| crystal | space group | system | theory | remark | result |
|---|---|---|---|---|---|
| Ca₃RhGa₃ | C2/m, #12 | - | r2SCAN | - | E_hull 24 meV/atom; E_coh 3.50 eV atom⁻¹; DOS at EF 0.60 per eV per atom; band-structure Sommerfeld coefficient γ_band 9.80 mJ/(mol K²); D_calc 4.39 g/cm³ |
| Zr4MnNi | I422 | - | r2SCAN | - | E_hull 52 meV/atom; E_coh 5.25 eV atom⁻¹; DOS at EF 1.20 per eV per atom; band-structure Sommerfeld coefficient γ_band 16.98 mJ/(mol K²); D_calc 6.90 g/cm³ |
| YSc₂Au | Immm, #71 | - | r2SCAN | - | E_hull 106 meV/atom; E_coh 4.34 eV atom⁻¹; DOS at EF 0.83 per eV per atom; band-structure Sommerfeld coefficient γ_band 7.84 mJ/(mol K²); D_calc 6.47 g/cm³; spin-orbit-corrected formation energy per atom -0.467 eV atom⁻¹ |
| LaNiRhIn2 | P4/nmm | - | r2SCAN | - | E_hull 97 meV/atom; E_coh 4.29 eV atom⁻¹; DOS at EF 0.59 per eV per atom; band-structure Sommerfeld coefficient γ_band 6.95 mJ/(mol K²); D_calc 8.32 g/cm³ |
| CaPdGa3 | Cmcm | - | r2SCAN | - | E_hull 0.0 meV/atom; E_coh 3.59 eV atom⁻¹; DOS at EF 0.24 per eV per atom; band-structure Sommerfeld coefficient γ_band 2.90 mJ/(mol K²); D_calc 6.22 g/cm³ |
| La₂Ga₄Al₃ | Cmce, #64 | - | r2SCAN | - | E_hull 88 meV/atom; E_coh 3.85 eV atom⁻¹; DOS at EF 0.37 per eV per atom; band-structure Sommerfeld coefficient γ_band 7.83 mJ/(mol K²); D_calc 5.66 g/cm³ |
| ThPdBeSi₂ | I-4m2, #119 | - | r2SCAN | - | E_hull 11 meV/atom; E_coh 5.34 eV atom⁻¹; DOS at EF 0.22 per eV per atom; band-structure Sommerfeld coefficient γ_band 2.65 mJ/(mol K²); D_calc 8.00 g/cm³; spin-orbit-corrected formation energy per atom -0.699 eV atom⁻¹ |
| Ru₃Se₄ | R-3m, #166 | - | PBEsol+DMFT | - | Sommerfeld coefficient γ 25.480 mJ/(mol K²) |
| Zr₂Rh₅In | Pbam, #55 | - | r2SCAN | - | E_hull 0.0 meV/atom; E_coh 5.95 eV atom⁻¹; DOS at EF 0.59 per eV per atom; band-structure Sommerfeld coefficient γ_band 11.20 mJ/(mol K²); D_calc 10.55 g/cm³ |
| TaPd₂Pt₄ | C2/m, #12 | - | r2SCAN | - | E_hull 59 meV/atom; E_coh 5.99 eV atom⁻¹; DOS at EF 0.71 per eV per atom; band-structure Sommerfeld coefficient γ_band 11.76 mJ/(mol K²); D_calc 18.17 g/cm³; spin-orbit-corrected formation energy per atom -0.425 eV atom⁻¹ |
| Ca₂Ru₃Ir₂B₄ | Fmmm, #69 | - | r2SCAN | - | E_hull 66 meV/atom; E_coh 6.12 eV atom⁻¹; DOS at EF 0.55 per eV per atom; band-structure Sommerfeld coefficient γ_band 14.4 mJ/(mol K²); D_calc 8.87 g/cm³; spin-orbit-corrected formation energy per atom -0.475 eV atom⁻¹ |
| La2NiRhO6 | C2/m | - | r²SCAN+U | - | E_hull 10 meV/atom; DOS at EF 0.08 per eV per atom; band-structure Sommerfeld coefficient γ_band 1.8 mJ/(mol K²); D_calc 7.27 g/cm³ |
| Co₂AgAl₃ | P4/mmm, #123 | - | PBEsol+DMFT | - | Sommerfeld coefficient γ 10.416 mJ/(mol K²) |
| Fe₄NiIr | P2₁/m, #11 | - | r2SCAN | - | E_hull 93 meV/atom; E_coh 5.12 eV atom⁻¹; DOS at EF 0.67 per eV per atom; band-structure Sommerfeld coefficient γ_band 9.48 mJ/(mol K²); D_calc 10.76 g/cm³; spin-orbit-corrected formation energy per atom -0.053 eV atom⁻¹ |
| Hf₅Pd₃ | P4/mmm, #123 | - | r2SCAN | - | E_hull 30 meV/atom; E_coh 6.04 eV atom⁻¹; DOS at EF 0.73 per eV per atom; band-structure Sommerfeld coefficient γ_band 13.84 mJ/(mol K²); D_calc 13.18 g/cm³; spin-orbit-corrected formation energy per atom -0.529 eV atom⁻¹ |
| VWS3Se | P3m1 | at 4 GPa | PBEsol+DMFT | - | Sommerfeld coefficient γ 11.856 mJ/(mol K²) |
| Sr₂Pt₄GeSb₃ | P-4m2, #115 | - | r2SCAN | - | E_hull 19 meV/atom; E_coh 4.63 eV atom⁻¹; DOS at EF 0.47 per eV per atom; band-structure Sommerfeld coefficient γ_band 11.2 mJ/(mol K²); D_calc 10.3 g/cm³; spin-orbit-corrected formation energy per atom -0.814 eV atom⁻¹ |
| ScAu4Si2 | Cmmm | - | r2SCAN | - | E_hull 80 meV/atom; E_coh 4.20 eV atom⁻¹; DOS at EF 0.30 per eV per atom; band-structure Sommerfeld coefficient γ_band 4.97 mJ/(mol K²); D_calc 11.97 g/cm³; spin-orbit-corrected formation energy per atom -0.354 eV atom⁻¹ |
| MnCoAs₂ | Pmc2₁, #26 | - | r2SCAN | - | E_hull 83 meV/atom; E_coh 3.68 eV atom⁻¹; DOS at EF 0.52 per eV per atom; band-structure Sommerfeld coefficient γ_band 4.84 mJ/(mol K²); D_calc 7.44 g/cm³ |
| AlSiTe | R-3m, #166 | - | r²SCAN+rVV10 | - | constant-volume heat capacity at 50 K 19.2 J/(mol K); constant-volume heat capacity at 100 K 36.6 J/(mol K); constant-volume heat capacity at 200 K 57.6 J/(mol K); constant-volume heat capacity at 298 K 65.7 J/(mol K); constant-volume heat capacity at 600 K 72.3 J/(mol K); constant-volume heat capacity at 1000 K 73.8 J/(mol K) |
| Sc₃Zr₂Al₃ | Immm, #71 | - | r2SCAN | - | E_hull 62 meV/atom; E_coh 4.65 eV atom⁻¹; DOS at EF 0.77 per eV per atom; band-structure Sommerfeld coefficient γ_band 14.48 mJ/(mol K²); D_calc 4.05 g/cm³ |
| MnSnSb₂O₈ | Cmmm, #65 | - | r²SCAN+U | - | constant-volume heat capacity at 50 K 26 J/(mol K); constant-volume heat capacity at 100 K 85 J/(mol K); constant-volume heat capacity at 200 K 174 J/(mol K); constant-volume heat capacity at 298 K 223 J/(mol K); constant-volume heat capacity at 600 K 276 J/(mol K); constant-volume heat capacity at 1000 K 290 J/(mol K) |
| NbWCo₁₀ | P312, #149 | 1.5 GPa | PBEsol+DMFT | - | Sommerfeld coefficient γ 86.42 mJ/(mol K²) |
| Au₃In-based alloy with site fractions of 2/18 Pt on the Au sublattice and 3/6 Al on the In sublattice | - | - | r2SCAN | it fails the test of stability | volume change on formation from the elements -1.52 %; heat of formation -0.233 eV/atom; reaction energy for formation from competing phases 0.067 eV/atom |